Formula  Space group  Method  Result
AlB12C2  Cm, monoclinic  HSE  electronic part of the relative permittivity (εel) 12.2; refractive index n 3.50; optical birefringence 0.697; below-bandgap Fresnel reflectance 0.308; electronic polarizability 21.7 Å³ per formula unit
CdGa4Sb4S  R3m, rhombohedral  r²SCAN and r²SCAN+rVV10  electronic part of the relative permittivity (εel) 12.7; ionic dielectric constant 2.12; refractive index n 3.56; optical birefringence 0.214; below-bandgap Fresnel reflectance 0.316; electronic polarizability 52.9 Å³ per formula unit
CaCdF4  I41/amd  r²SCAN  electronic part of the relative permittivity (εel) 2.40; lowest zone-center optical phonon frequency 93 cm^-1; wavenumber of the highest vibrational mode at the Brillouin zone center with TO–LO splitting 439 cm^-1
Ba3Rh2O9  R-3c, rhombohedral  HSE  electronic part of the relative permittivity (εel) 5.58; refractive index n 2.36; optical birefringence 0.203; below-bandgap Fresnel reflectance 0.164; electronic polarizability 28.9 Å³ per formula unit
PrIn2Cl5  Pnma, orthorhombic  HSE  electronic part of the relative permittivity (εel) 4.23; refractive index n 2.06; optical birefringence 0.056; below-bandgap Fresnel reflectance 0.119; electronic polarizability 27.4 Å³ per formula unit
Sc6ReO12  R-3  HSE  electronic part of the relative permittivity (εel) 4.63; refractive index n 2.15; optical birefringence 0.051; below-bandgap Fresnel reflectance 0.133; electronic polarizability 28.1 Å³ per formula unit
magnesium carbodiimide  R-3m, rhombohedral  r²SCAN  electronic part of the relative permittivity (εel) 3.22
AgBi4F13  I-4, tetragonal  HSE  electronic part of the relative permittivity (εel) 3.13; refractive index n 1.77; optical birefringence 0.001; below-bandgap Fresnel reflectance 0.077; electronic polarizability 24.8 Å³ per formula unit
BaTi8O16  P-1, triclinic  r²SCAN+U and HSE06  electronic part of the relative permittivity (εel) 5.48; ionic dielectric constant 35.7; refractive index n 2.34; optical birefringence 0.589; below-bandgap Fresnel reflectance 0.161; electronic polarizability 43.9 Å³ per formula unit
calcium pyrotantalate  C2/m, monoclinic  HSE  electronic part of the relative permittivity (εel) 3.05; refractive index n 1.75; optical birefringence 0.076; below-bandgap Fresnel reflectance 0.074; electronic polarizability 17.1 Å³ per formula unit
Sm3MnGaS7  P63, hexagonal  HSE  electronic part of the relative permittivity (εel) 6.50; refractive index n 2.55; optical birefringence 0.042; below-bandgap Fresnel reflectance 0.191; electronic polarizability 40.1 Å³ per formula unit
Ba2GeTe2Se2  P21/m, monoclinic  HSE  electronic part of the relative permittivity (εel) 6.10; refractive index n 2.47; optical birefringence 0.114; below-bandgap Fresnel reflectance 0.179; electronic polarizability 35.5 Å³ per formula unit